## trigonal C2Hf3NbSn2 (space group P3m1)
r²SCAN results
cell volume V: 135.2 Å³
number of atoms in the cell: 8

## ZnGeN2 (space group P-6m2)
r²SCAN+D3(BJ) results
volume of the conventional unit cell: 50.29 Å³
number of atoms in the cell: 4

## Ca2AgCuS2F2 (space group P-4m2)
HSE06 results
conventional cell volume (Z = 1): 131.0 Å³

## SrYAg10 (space group Pmmm)
r²SCAN results
unit cell volume: 251.3 Å³
number of atoms in the cell: 12
volume per atom: 20.94 Å³

## SnPb2Si13 (space group P-42m)
r²SCAN results
cell volume: 366.6 Å³
number of formula units Z: 1
volume per atom: 22.91 Å³

## orthorhombic CdHgP4SiSn (space group Ama2)
PET-MAD-S 1.6 (machine-learned potential) results
cell volume V: 747.3 Å³
number of formula units Z: 4

## BaSn3Pd (space group I4mm)
optB88-vdW results
volume of the unit cell: 283.1 Å³
number of atoms in the cell: 10

## trigonal Cd2KTe4Y (space group P-3m1)
r²SCAN+rVV10 results
unit-cell volume (Z = 1): 279.9 Å³

## trigonal BP2Sc (space group P-3m1)
r²SCAN results
cell volume (Z = 2): 121.0 Å³
volume per atom: 15.13 Å³

## K2SbNbO6 (space group Pmm2)
r²SCAN results
conventional cell volume: 126.5 Å³
number of formula units Z: 1

## Ti3Ir3SiGe2 (space group P-62m)
r²SCAN results
volume of the conventional unit cell (Z = 1): 134.3 Å³
volume per atom: 14.92 Å³

## orthorhombic Al2Bi3In2P (space group Pmm2)
PET-MAD-S 1.6 (machine-learned potential) results
conventional cell volume: 253.4 Å³
number of atoms in the cell: 8

## MoZnAl2 (space group I4/mmm)
r²SCAN results
cell volume (8 atoms): 117.0 Å³
volume per atom: 14.63 Å³

## Na2LiNdBi2 (space group P3m1)
r²SCAN+rVV10 results
cell volume (6 atoms): 161.3 Å³

## cadmium thiogallate (CdGa2S4)
BEEF-vdW results
conventional cell volume (14 atoms): 333.3 Å³
volume per atom: 23.81 Å³

## trigonal MgS3Se3Zn5 (space group P3m1)
OFR2 results
unit-cell volume (12 atoms): 256.1 Å³